First-principles data

monoclinic YScS₃ in C2/m; r²SCAN+rVV10; unit cell volume (Z = 4): 466.2 Å³
orthorhombic SrGdScZrS₆ in Pmc2₁; r²SCAN; unit cell volume (20 atoms): 440.0 Å³
NiAs-type chromium monotelluride; r²SCAN; unit cell volume: 95.00 Å³; number of formula units Z: 2
Ba2CaTi3O9 in Cmmm; MACE-MPA-0 (machine-learned potential); unit cell volume: 379.7 Å³; number of formula units Z: 2